r2SCAN meta-GGA gives Ti$_{2}$NiSb$_{2}$ (P6$_{3}$/mmc) a resistivity–mean free path product along the worst axis of 54.3 ×10⁻¹⁶ Ω m².
r2SCAN+U+rVV10 gives RbCu$_{2}$NiCl$_{8}$ (P$\bar{3}$) a resistivity–mean free path product along the worst axis of 205 ×10⁻¹⁶ Ω m² and a spin polarization P of the electric current of -100 %.
r2SCAN+rVV10 gives La$_{2}$NiSb$_{2}$ (P6$_{3}$/mmc) a resistivity–mean free path product along the worst axis of 161 ×10⁻¹⁶ Ω m².
r2SCAN meta-GGA gives ScCoAs (P2$_{1}$/m) a resistivity–mean free path product along the worst axis of 109 ×10⁻¹⁶ Ω m² and a spin polarization P of the electric current of -16 %.
r2SCAN meta-GGA gives NiAsP (P2$_{1}$/c) a resistivity–mean free path product along the worst axis of 27.6 ×10⁻¹⁶ Ω m².
r2SCAN meta-GGA predicts that CaCu$_{2}$ (P6/mmm) has a resistivity–mean free path product along the worst axis of 16.8 ×10⁻¹⁶ Ω m².
r2SCAN meta-GGA gives La$_{3}$NiPd$_{3}$ (Imm2) a resistivity–mean free path product along the worst axis of 31.0 ×10⁻¹⁶ Ω m².
r2SCAN meta-GGA gives Nb$_{6}$FeAl$_{2}$ (P$\bar{6}$2m) a resistivity–mean free path product along the worst axis of 35.5 ×10⁻¹⁶ Ω m² and a spin polarization P of the electric current of 9 %.